At the LDA (VWN) level, Ni3PtN [#221] shows an average DOS within approximately ±0.2 eV of the Fermi level of 1.446 states/eV per atom.
According to r2SCAN+rVV10, ZrC5H5Br3 [P-1] has an elastic stiffness constant C45 of 2.4 GPa, an elastic stiffness constant C46 of -0.7 GPa and an elastic stiffness constant C56 of -0.9 GPa.
At the r²SCAN level, Rb2Hg2TeSe [#12] shows an avg. 1NN shell distance (Rb site) of 3.673 Å.
According to r2SCAN+U, MgNiO2 [#141] has a 1D u_rms(Mg) at 0 K of 0.047 Å, a 1D u_rms(Ni) at 0 K of 0.037 Å and a 1D u_rms(O) at 0 K of 0.051 Å.
According to r²SCAN, Zr5Zn4Ga [#123] has a heat of formation of -0.35 eV per atom.
According to r2SCAN with HSE06 band edges, an O vacancy (V_O) in LaCO [#12] (remark: further charges may be stable) has a number of unpaired electrons per defect of charge +2 of 0.00, a number of unpaired electrons per defect of charge +1 of 1 and a number of unpaired electrons per defect of charge 0 of 0.00.
At the r²SCAN level, Sc6Sn2Sb [#189] shows a volume per atom of 23.9 Å^3/atom.
At the PET-OMAD-S (machine-learned potential) level, zinc-blende magnesium selenide (+2.4% biaxial strain parallel to (111)) shows an energy relative to the unstrained structure of 6.073 meV/atom and an average in-plane normal stress (+ tensile, − compressive) of 1.608 GPa.